Calculated properties

| Compound | Space group | Functional | Result | measured |
|---|---|---|---|---|
| MgMnCu$_4$ | F-43m | r2SCAN | net magnetization 0.60 T; spin polarization at E$_F$ -27 % | - |
| NiPt$_2$Cu | P4/mmm | r2SCAN | net magnetization 0.30 T; spin polarization at E$_F$ -37 % | - |
| Na2LiNpCl8 | P2/m | r2SCAN+U | net magnetization 0.071 T | - |
| GdCo$_2$B$_2$ | I4/mmm | r2SCAN | net magnetization 1.37 T; spin polarization at E$_F$ 7 % | saturation moment per atom 1.28 μB |
| Bi$_2$NiCoO$_6$ | P2$_1$/c | r2SCAN | net magnetization 0.13 T; spin polarization at E$_F$ 25 % | - |
| Ti$_4$Pd$_2$Zn$_5$ | P2/m | r2SCAN | net magnetization 0.012 T; spin polarization at E$_F$ 6 % | - |
| Ca6Ge2NS | P21/c | r2SCAN+rVV10 | net magnetization 0.039 T; spin polarization at E$_F$ -53 % | - |
| KNaNpCl$_6$ | P-31c | r2SCAN+rVV10 | net magnetization 0.13 T | - |
| Sr₄Th₃PuN₈ | R-3m, #166 | r2SCAN | net magnetization 0.16 T | - |
| Tl$_4$PuS$_4$ | C2/m | r2SCAN+rVV10 | net magnetization 0.19 T | - |
| KSrPuBr6 | P-31c | r2SCAN+U | net magnetization 0.16 T | - |
| V$_2$MnRu | Fm-3m | r2SCAN | net magnetization 0.007 T; spin polarization at E$_F$ 6 % | - |
| Mn$_3$Ru | Cmcm | r2SCAN | net magnetization 0.82 T; spin polarization at E$_F$ 20 % | - |
| Ti$_2$CoPt | P2/m | r2SCAN | net magnetization 0.053 T; spin polarization at E$_F$ -24 % | - |
| Mn12N5 | P-31m | r2SCAN | net magnetization 0.012 T; spin polarization at E$_F$ 4 % | - |
| Cu3RhF8 | P1 | r2SCAN+U | net magnetization 0.15 T | - |